At the GGA-PBEsol level, GaYN2 (space group P-4m2, tetragonal) shows a lowest Γ-point phonon frequency excluding acoustic modes (imaginary reported as negative) of 161.3 1/cm, a ⟨ε_∞⟩ of 7.182, a κ_l,avg (300 K) of 21.23 W m⁻¹ K⁻¹, a κ_L perpendicular to c at 300 K of 25.93 W m⁻¹ K⁻¹, a lattice thermal conductivity κ_L along c at 300 K of 11.85 W m⁻¹ K⁻¹ and an average κ_L at 300 K (isotopically pure) of 21.44 W m⁻¹ K⁻¹.
According to r²SCAN+rVV10, cubic Rb3Bi has a bulk modulus K of 13 GPa.
According to DFT-LDA, CdGeN2 (space group R3m, rhombohedral) has a lowest Γ-point phonon frequency excluding acoustic modes (imaginary reported as negative) of 84.00 1/cm.
According to HSE, RbAuI2 (space group Pa-3, cubic) has a theoretical VBM–CBM gap of 4.28 eV.